crystal, theory, contact angle [degrees], interfacial separation [Å]
TaN (001) (rock salt structure)–Pb (111) interface, r2SCAN+rVV10, 0, 2.75